DFT results

1. As1 Ba4 Bi1 I2 [P2/m]: r²SCAN shifted to the HSE06 gap + SOC n_∞ 2.54, electronic contribution to the dielectric constant 6.44, refractive index n (λ = 589 nm) 2.80, double refraction at long wavelengths 0.044, birefringence Δn at 589 nm 0.150, threshold energy for direct absorption of 1 per micrometer 1.18 eV
2. As2 Ni2 Yb1 [I4/mmm]: PBEsol average volume per atom 15.5 Å^3/atom
3. Ga1 Ni2 (10-13) [P6_3/mmc], spin-paired calculation: r2SCAN γ_surf 1.89 J/m2
4. Co1 Cu3 Mo4 Nb4 Ti4 [P-43m]: MACE-MPA-0 (machine-learned potential) average volume per atom 15.4 Å^3/atom
5. Ag1 Au2 Ca3 [Cmmm]: r2SCAN electronic density of states at the Fermi level N(E_F) 0.72 per eV per atom
6. ordered GaP0.5Sb0.5 [C2/m]: MACE-MPA-0 (machine-learned potential) average volume per atom 20.3 Å^3/atom
7. Ag2Mn2TaS6 [C2/m]: r2SCAN ΔH_f -0.74 eV/atom
8. Co1 Ru1 Te4 [P2_1/c]: r2SCAN average partial charge on cobalt by Bader partitioning 0.27 e, average partial charge on ruthenium by Bader partitioning -0.05 e, average partial charge on tellurium by Bader partitioning -0.06 e
9. As1 Nb1 O5 [P4/n]: r2SCAN Nb 4d PDOS per atom integrated over occupied states 2.5, barycentre of the filled part of the Nb 4d band referenced to the valence band edge E_v -3.34 eV, As 4s PDOS per atom integrated over occupied states 0.5, barycentre of the filled part of the As 4s band referenced to the valence band edge E_v -8.71 eV, As 4p PDOS per atom integrated over occupied states 1.1, barycentre of the filled part of the As 4p band referenced to the valence band edge E_v -4.96 eV
10. C4H5N3O2 [P1], at p = 2 GPa: MVS calculated E_g 2.52 eV
11. C1 F1 K1 O3 Zn1 [P-6c2]: r2SCAN lattice vibrational free energy at 50 K 83 meV atom⁻¹, lattice vibrational free energy at 100 K 80 meV atom⁻¹, lattice vibrational free energy at 200 K 69 meV atom⁻¹, lattice vibrational free energy at 298 K 49 meV atom⁻¹, lattice vibrational free energy at 600 K -44 meV atom⁻¹, lattice vibrational free energy at 1000 K -219 meV atom⁻¹
12. HfNbTe4 [P-3m1]: HSE03 calculated E_g 0.00 eV
13. C6H9AsO6 [R3c]: r²SCAN+rVV10 ratio of bulk modulus to shear modulus 2.77, P-wave velocity V_P 3.06 km s⁻¹, transverse speed of sound 1.51 km s⁻¹, v_m 1.70 km s⁻¹, T_Debye 234 K, minimum lattice thermal conductivity κ_min 0.73 W/(m K)
14. γ-Ge3N4 [Fd-3m]: AM05 C33 378 GPa, C44 226 GPa, C66 226 GPa
15. defect chalcopyrite ZnAl2Te4, for T = 600 K: r²SCAN+rVV10 phonon frequency at which cumulative κ_lat reaches 50% of the total 35 cm-1, phonon frequency at which cumulative κ_lat reaches 90% of the total 75 cm-1
16. Ni4 Si2 Zr3 [P-62m]: r2SCAN 4d-projected local density of states at the Fermi level per eV per zirconium atom 0.87, 3d-projected local density of states at the Fermi level per eV per nickel atom 0.95, 3p-projected local density of states at the Fermi level per eV per silicon atom 0.41
17. AuSn3 [I-42m]: r2SCAN ΔH_f 0.05 eV/atom
18. RbLaCdCl6 [P-31c]: r²SCAN+rVV10 convex hull distance ΔE_hull 87 meV atom⁻¹, atomisation energy per atom 3.79 eV/atom, theoretical density 3.08 g/cc
19. B4 Nb1 Y1 [Immm]: r2SCAN optical absorption per unit volume of a small spherical particle in water between 400 and 700 nm 17 μm²/μm³, optical absorption per unit volume of a small spherical particle in water between 700 and 1350 nm 5.3 μm²/μm³
20. Ba2 Mg1 O6 Se1 [Fm-3m], holes: HSE06 + SOC 600 K Seebeck coefficient when doped to 1e+18 carriers per cubic centimeter 819 uV/K, 600 K Seebeck coefficient when doped to 1e+19 carriers per cubic centimeter 620 uV/K, 600 K Seebeck coefficient when doped to 1e+20 carriers per cubic centimeter 422 uV/K, 600 K Seebeck coefficient when doped to 1e+21 carriers per cubic centimeter 226 uV/K
21. Ba3 Ca1 Sn3 [Cmcm]: r2SCAN ε_2^inter(0.5 eV) 5.8, ε_2^inter(0.75 eV) 6.3, ε_2^inter(1 eV) 13, ε_2^inter(1.25 eV) 16, ε_2^inter(1.5 eV) 14, ε_2^inter(2 eV) 18
22. TiW2Cr [F-43m]: r2SCAN average partial charge on titanium by Bader partitioning 1.24 e, average partial charge on tungsten by Bader partitioning -0.70 e, average partial charge on chromium by Bader partitioning 0.17 e
23. Ni1 Ti2 [I4/mcm]: r2SCAN ε_2^inter(3 eV) 16, ε_2^inter(5 eV) 7.1
24. Ni2 Pt7 [Fmmm]: r2SCAN magnetic moment 0.44 μB/atom